| crystal | symmetry | theory | result |
|---|---|---|---|
| CoSb2O6 | P42/mnm | DFT-PBEsol | unit-cell volume (Z = 2) 203.6 Å³ |
| Cu2PdSi | No. 69 | PET-OMat-S (machine-learned potential) | unit cell volume 205.7 Å³; number of atoms in the cell 16; volume per atom 12.86 Å³ |
| Al2InN3 | No. 36 | DFT-r2SCAN | cell volume V (Z = 4) 284.9 Å³; volume per atom 11.87 Å³ |
| ZrPt2S6 | No. 162 | r2SCAN+rVV10 | unit cell volume (Z = 1) 190.2 Å³ |